DFT results

Q: What does r2SCAN+U give for barium vanadium oxide (BaVO3) (C2221)?
A: The average electron effective mass is 4.10 mₑ.

Task: estimate the DFT-r2SCAN result for Ag5Br2F5 (P-1).
Answer: average electron effective mass 2.90 mₑ

Task: estimate the DFT-r2SCAN result for Sc2(SeO3)3·3H2O (R3c).
Answer: average electron effective mass 7.20 mₑ

Q: What does r2SCAN+U+rVV10 give for Li2Mn3I8 (R-3m)?
A: The average electron effective mass is 1.90 mₑ.

Task: estimate the rVV10 result for C5H5NTe3 (P-1) (remark: doubtful: the gap is so narrow that the bands may be inverted).
Answer: average electron effective mass 1.10 mₑ

Task: estimate the r2SCAN+rVV10 result for Tl2SbOF5 (I4mm).
Answer: average electron effective mass 0.69 mₑ

Q: What does DFT-r2SCAN give for KCdAu3(CN)6 (P312)?
A: The average electron effective mass is 0.40 mₑ.

Task: estimate the TASK result for Al2TeSSe (Cc).
Answer: average electron effective mass 0.72 mₑ

Q: What does DFT-r2SCAN give for In3Ga3P5As (P3m1)?
A: The average electron effective mass is 0.08 mₑ.

Task: estimate the DFT-r2SCAN result for K3Ti(O2)2F3 (Cmcm).
Answer: average electron effective mass 11.00 mₑ

Task: estimate the DFT-PBEsol result for CaGaAsO (P63mc) (remark: doubtful).
Answer: average electron effective mass 0.13 mₑ

Task: estimate the r2SCAN+rVV10 result for CuGa2Se3Br (Cm).
Answer: average electron effective mass 0.21 mₑ

Q: What does BEEF-vdW give for Al4SnGeTe2 (I-4)?
A: The average electron effective mass is 0.09 mₑ.

Task: estimate the DFT-r2SCAN result for Ba2Cu2Cm2Ti2O11 (P4/mmm).
Answer: average electron effective mass 1.10 mₑ

Task: estimate the r2SCAN+rVV10 result for strontium tin phosphide (Sr14Sn3P12) (R3).
Answer: average electron effective mass 2.20 mₑ

Q: What does rev-vdW-DF2 give for HfZr3Br8 (R3m)?
A: The average electron effective mass is 0.57 mₑ.

Task: estimate the r2SCAN+U result for Sr2NiRhO5 (Cc).
Answer: average electron effective mass 2.80 mₑ

Q: What does DFT-r2SCAN give for lithium strontium gold oxide (LiSr2AuO4) (P4/mmm) ((001) in-plane biaxial strain of -2%) (remark: doubtful)?
A: The average electron effective mass is 1.14 mₑ.

Q: What does DFT-r2SCAN give for Cu2SiS2Se (Imm2)?
A: The average electron effective mass is 0.33 mₑ.

Q: What does HSE06+D3 give for C9H10P2 (P21) (remark: doubtful)?
A: The average electron effective mass is 4.17 mₑ.

Task: estimate the DFT-PBEsol result for Ag2Ga2SeSTe2 (C2).
Answer: average electron effective mass 0.07 mₑ

Task: estimate the DFT-r2SCAN result for scandium indium nitride (ScInN2) (P3m1).
Answer: average electron effective mass 0.22 mₑ

Task: estimate the r2SCAN+rVV10 result for sodium thulium bromide (Na3TmBr6) (C2).
Answer: average electron effective mass 1.60 mₑ

Q: What does DFT-r2SCAN give for francium lithium tin fluoride (FrLiSnF6) (P312)?
A: The average electron effective mass is 0.65 mₑ.

Q: What does DFT-HSE06 give for Ba2SiO4 (P21/m)?
A: The average electron effective mass is 0.46 mₑ.

Q: What does DFT-r2SCAN give for cesium strontium tantalum oxide (CsSrTaO4) (P21/m)?
A: The average electron effective mass is 0.54 mₑ.

Task: estimate the r2SCAN+U result for thortveitite-type Mn2P2O7 (C2/m).
Answer: average electron effective mass 0.51 mₑ

Task: estimate the MVS result for CdZn5S5Se (P3m1).
Answer: average electron effective mass 0.23 mₑ

Task: estimate the r2SCAN+rVV10 result for Cd4SiSe6 (Cc).
Answer: average electron effective mass 0.16 mₑ

Task: estimate the PBEsol+D3(BJ) result for C6H4ClN3 (P-1) (at 0.5 GPa) (remark: doubtful).
Answer: average electron effective mass 3.74 mₑ

Q: What does r2SCAN+rVV10 give for Cu2MgSiS3Te (Cm)?
A: The average electron effective mass is 0.32 mₑ.

Task: estimate the r2SCAN+rVV10 result for ZnInGaSe3S (P1).
Answer: average electron effective mass 0.19 mₑ